rhombohedral RbZn2BO3Br2 in R32, #155 by AM05 -> lowest q = 0 optical phonon frequency ν_opt (minus sign if imaginary) 32.27 cm^-1
alpha-AlF3, at 5 GPa by PET-MAD-S 1.6+D3(BJ) (machine-learned potential) -> lowest q = 0 optical phonon frequency ν_opt (minus sign if imaginary) 195.7 cm^-1, average lattice thermal conductivity at 300 K 26.59 W/(m·K), κL (⊥ c, 300 K) 22.02 W/(m·K), c-axis κ_lat at 300 K 35.74 W/(m·K), lattice thermal conductivity (κxx + κyy + κzz)/3 at 300 K with one isotope per element 26.59 W/(m·K) [experimental value: AlF3 (phase not stated): thermal conductivity 0.31 W/(m K) (cross-plane, 0.194-0.544 um film on sapphire)]